Calculated properties

HfTa2C2 in R-3m; r²SCAN; net magnetic moment per formula unit: 0.00 μB
Y4Cu2MnFeO10 in Pm; r2SCAN+U; net magnetic moment per formula unit: 0.00 μB
H3OMgAlF6 in Ima2; r2SCAN+rVV10; net magnetic moment per formula unit: 0.00 μB
Ba3GeS4 in Cm; r²SCAN; net magnetic moment per formula unit: 0.00 μB
Gd6CoCl10 in P-1; r2SCAN+rVV10; net magnetic moment per formula unit: 0.00 μB
AgNiCo in I4mm; DFT-LDA (remark: another spin order may be lower); net magnetic moment per formula unit: 2.24 μB
Ni5PtCoFe3 in Pm; BEEF-vdW (remark: another spin order may be lower); net magnetic moment per formula unit: 13.30 μB
Tl2CeP2S7 in P21/c; r²SCAN; net magnetic moment per formula unit: 1.00 μB
SBT in I4/mmm; r²SCAN; net magnetic moment per formula unit: 0.00 μB
Pt2W2C in P-3m1; r²SCAN; net magnetic moment per formula unit: 0.00 μB
dilithium hexafluorozirconate in C2/c; r²SCAN; net magnetic moment per formula unit: 0.00 μB
Al3Co5 in Im-3m; GGA-PBEsol (remark: another spin order may be lower); net magnetic moment per formula unit: 4.01 μB
RuYH3 in Pm-3m; r²SCAN; net magnetic moment per formula unit: 0.00 μB
TcBe in Pmma; GGA-PBEsol; net magnetic moment per formula unit: 0.00 μB
BrCl2I in Aem2; r2SCAN+D3; net magnetic moment per formula unit: 0.00 μB
Ni3Zr in Pm-3m; GGA-PBE; net magnetic moment per formula unit: 0.00 μB
Zr4Rb5F21 in P21; r2SCAN+rVV10; net magnetic moment per formula unit: 0.00 μB
VRhAs in Pnma; r²SCAN (remark: other calculations of this phase find no net moment); net magnetic moment per formula unit: 1.58 μB
CrHfP in Pnma; r²SCAN; net magnetic moment per formula unit: 0.00 μB
NiIrSr2O6 in I4/m; revTPSS (remark: other calculations of this phase find no net moment); net magnetic moment per formula unit: 4.99 μB
Ni22Ge7Se4 in Amm2; r2SCAN+rVV10 (remark: the magnetic order is undecided); net magnetic moment per formula unit: 0.32 μB
lanthanum gallium oxide in P4/mbm; r²SCAN; net magnetic moment per formula unit: 0.00 μB
CrLaGe3 in P63/mmc; GGA-PBEsol (remark: other calculations of this phase find no net moment); net magnetic moment per formula unit: 1.23 μB
HoOH in F-43m; r²SCAN (remark: other calculations of this phase find no net moment); net magnetic moment per formula unit: 4.00 μB